Computed values

crystal & space group & system & functional & AMSET electron mobility along the second-best axis at 300 K [cm²/(V s)] & Fröhlich scattering fraction for electrons in the impurity-free crystal at 300 K [%] & polar optical phonon scattering rate of electrons in the pure crystal at 300 K [per ps] & μ_e (n = 10¹⁹ cm⁻³, 300 K, AMSET) [cm²/(V s)] & electrical conductivity at an electron concentration of 10¹⁹ cm⁻³ and 300 K (AMSET) [S/cm] & n-type PF_max at 300 K (AMSET, best axis) [μW/(cm K²)] \\
\hline
LiAlC & F-43m, No. 216 & temperature: 300, carriers: electrons, doping: 19 & DFT-r2SCAN & 1004 & 60 & 3.8 & 331 & 530 & 27.7 \\